formula; space group; method; result
tetragonal Ta5Te2; I4/mmm; rev-vdW-DF2; "unit-cell volume (14 atoms) 296.2 Å³; volume per atom 21.15 Å³"
hexagonal Ni9Co3Eu2As7; P-6; PBE+U; "unit-cell volume 296.5 Å³; number of formula units Z 1"
hexagonal V2CGe; P6_3/mmc; PET-OMat-S (machine-learned potential); "unit-cell volume 95.02 Å³; number of atoms in the cell 8; volume per atom 11.88 Å³"
Fe3Al; Fm-3m; PBE; "unit cell volume 190.7 Å³; number of atoms in the cell 16"
monoclinic Sn3Si5; C2/c; GFN1-xTB (tight binding); "unit cell volume 817.1 Å³; number of formula units Z 4"
tetragonal AlIn2NSb2; I-4m2; PBEsol; "unit cell volume (Z = 2) 305.0 Å³; volume per atom 25.42 Å³"
rhombohedral GeBi2S2Te2; R-3m; MACE-MPA-0 (machine-learned potential); "cell volume (hexagonal axes) 588.5 Å³; number of formula units Z 3"
orthorhombic Ag2GeSe2Te; Cmc2_1; LDA; "cell volume V (24 atoms) 625.7 Å³; volume per atom 26.07 Å³"
Rh2Sn3; P63/mmc; PBEsol; "unit-cell volume 201.1 Å³; number of formula units Z 2"
TaPd5Si; P4/mmm; r²SCAN+D3(BJ)-ATM; unit cell volume (Z = 1) 105.9 Å³
monoclinic AgRhTe4; P2/m; SevenNet-0 (machine-learned potential); volume of the unit cell (Z = 1) 162.4 Å³
BiTeCl; P63mc; RPBE; volume of the conventional unit cell (6 atoms) 262.0 Å³
trigonal InGe2SbTe5; P3m1; rev-vdW-DF2; unit-cell volume (9 atoms) 266.2 Å³
monoclinic Cu2B2Te3S; C2; HSE06; "volume of the conventional unit cell 313.3 Å³; number of formula units Z 2; volume per atom 19.58 Å³"
trigonal Zn5CdTe6; P3m1; PET-OMAD-S (machine-learned potential); cell volume (Z = 1) 348.2 Å³
monoclinic RuBiS; P2_1/c; r2SCAN; "volume of the conventional unit cell 236.4 Å³; number of atoms in the cell 12"